Computed values

Mn2Mo3O8 (P63mc) by BLYP → volume of the conventional unit cell (Z = 2) 311.2 Å³, volume per atom 11.97 Å³
RuAuNi4Si6 (Pmm2) by HSE → volume of the conventional unit cell 148.7 Å³, number of atoms in the cell 12